LaMn2Si in R3m was studied in DFT-r2SCAN, where its DOS(E_F) equals 0.48 per eV per atom. Within DFT-r2SCAN, Ti3SiC in Pnma, No. 62 is found to have a DOS(E_F) of 0.54 per eV per atom. Au9Pd4Mg11 in Cmmm, No. 65 was studied in DFT-r2SCAN, where its DOS(E_F) equals 0.30 per eV per atom. Within DFT-r2SCAN, Al8Ni3Y3 in C2/m, No. 12 is found to have a DOS(E_F) of 0.40 per eV per atom. Within DFT-r2SCAN, V2Ti in I4/mmm, No. 139 is found to have a DOS(E_F) of 1.02 per eV per atom. Within DFT-r2SCAN, FeMnNb2 in Fm-3m, No. 225 is found to have a DOS(E_F) of 0.65 per eV per atom. Al3GaSc2 in Fmmm, No. 69 was studied in DFT-r2SCAN, where its DOS(E_F) equals 0.35 per eV per atom. CaTi4Rh5 in P4/mmm was studied in DFT-r2SCAN, where its DOS(E_F) equals 0.73 per eV per atom. HfU2Rb2Te6 in C2/m, No. 12 was studied in r²SCAN+rVV10, where its DOS(E_F) equals 0.048 per eV per atom. Tl7SbH12 in Pm, No. 6 was studied in DFT-r2SCAN, where its DOS(E_F) equals 0.18 per eV per atom. Sc2Ni4Pd2B in P4/mmm was studied in DFT-r2SCAN, where its DOS(E_F) equals 0.54 per eV per atom. Ga2NiY2 in C2/m, No. 12 was studied in DFT-r2SCAN, where its DOS(E_F) equals 0.54 per eV per atom. MoW in Cmme, No. 67 was studied in DFT-r2SCAN, where its DOS(E_F) equals 0.46 per eV per atom. CuNi3Co in R3m, No. 160 was studied in DFT-r2SCAN, where its DOS(E_F) equals 0.89 per eV per atom. Within DFT-r2SCAN, PtFe3Mo6N2 in P21, No. 4 is found to have a DOS(E_F) of 0.54 per eV per atom. Within DFT-r2SCAN, GaNi4Yb in Cmmm, No. 65 is found to have a DOS(E_F) of 1.18 per eV per atom. La2YSn2 in P4/mbm was studied in DFT-r2SCAN, where its DOS(E_F) equals 0.59 per eV per atom. PtIrP in P21/c, No. 14 was studied in DFT-r2SCAN, where its DOS(E_F) equals 0.27 per eV per atom. PdCaSb in Pnma, No. 62 was studied in DFT-r2SCAN, where its DOS(E_F) equals 0.46 per eV per atom. CuScGe2 in Cmcm, No. 63 was studied in DFT-r2SCAN, where its DOS(E_F) equals 0.31 per eV per atom. Within DFT-r2SCAN, GaAuSc in Pnma, No. 62 is found to have a DOS(E_F) of 0.38 per eV per atom. FeCrSi2 in P21, No. 4 was studied in DFT-r2SCAN, where its DOS(E_F) equals 0.23 per eV per atom. Zr2TlC in P63/mmc was studied in DFT-r2SCAN, where its DOS(E_F) equals 0.28 per eV per atom. Within DFT-r2SCAN, Sn3InPd4Ba2 in P-4m2, No. 115 is found to have a DOS(E_F) of 0.66 per eV per atom.